[SevenNet-l3i5 (machine-learned potential)] trigonal HgMn2SeTe2 (P3m1) (remark: not the ground state): unit cell volume = 186.3 Å³, number of atoms in the cell = 6
[r2SCAN] tetragonal RbIF (I4/mmm): unit cell volume = 366.0 Å³, number of atoms in the cell = 12, volume per atom = 30.50 Å³
[r2SCAN] Tl2PbScIn3S8 (C2/m): unit cell volume = 736.2 Å³, number of atoms in the cell = 30
[r2SCAN+SOC] orthorhombic TiMo (Cmmm): unit cell volume = 63.22 Å³, number of formula units Z = 2
[r2SCAN+D3] monoclinic CaF2·4H2O (C2): unit cell volume = 270.0 Å³, number of formula units Z = 2
[r2SCAN] cubic PdIn (Pm-3m): unit cell volume = 34.88 Å³, number of formula units Z = 1
[GFN1-xTB (tight binding)] tetragonal InAl2P2As (I-4m2): unit cell volume (Z = 2) = 274.5 Å³
[r2SCAN] monoclinic CsCo2TaSe6 (Cm): unit cell volume (Z = 2) = 556.2 Å³
[r2SCAN+U] NaFe3Al6Si6O21(BO3)3F (R3m): unit cell volume (hexagonal axes, 150 atoms) = 1572 Å³
[rev-vdW-DF2] trigonal GeSe2 (P-3m1): unit cell volume = 68.86 Å³, number of formula units Z = 1
[PET-OMat-S (machine-learned potential)] orthorhombic WTiC (Pna21): unit cell volume = 151.7 Å³, number of atoms in the cell = 12
[PET-OMat-S (machine-learned potential)] CoP2 (P21/c): unit cell volume = 157.0 Å³, number of atoms in the cell = 12, volume per atom = 13.08 Å³
[r2SCAN+U] RbMnAs2O7 (P-1): unit cell volume (Z = 2) = 327.1 Å³, volume per atom = 14.87 Å³
[HSE06] monoclinic Ti4Co7Ni (P2/m): unit cell volume (12 atoms) = 141.2 Å³, volume per atom = 11.76 Å³
[PBE] cubic LiC (Fm-3m): unit cell volume = 79.07 Å³, number of formula units Z = 4, volume per atom = 9.884 Å³
[r2SCAN] monoclinic Pd2Ga2O7 (C2/m): unit cell volume (Z = 4) = 508.6 Å³, volume per atom = 11.56 Å³
[HSE06] monoclinic Ti5O7N2 (C2/m): unit cell volume = 317.8 Å³, number of atoms in the cell = 28
[EAM (force field)] rhombohedral Ag4Al3 (R-3m): unit cell volume (hexagonal axes, Z = 3) = 353.4 Å³
[r2SCAN] cubic Cd2TiO4 (Fd-3m): unit cell volume = 726.9 Å³, number of formula units Z = 8
[PBEsol] monoclinic Cs2SrSn2S4 (C2/m): unit cell volume (Z = 2) = 559.9 Å³, volume per atom = 31.11 Å³
[PBEsol] orthorhombic CsNaMgCdBi2 (Pmm2): unit cell volume = 210.6 Å³, number of formula units Z = 1, volume per atom = 35.11 Å³
[r2SCAN] triclinic CaTa3ON5 (P1): unit cell volume = 121.8 Å³, number of formula units Z = 1
[PBEsol] Mg5Al14Si5P24 (P1): unit cell volume (48 atoms) = 988.8 Å³
[r2SCAN] trigonal PbSnTa2S4 (P-3m1): unit cell volume (8 atoms) = 171.8 Å³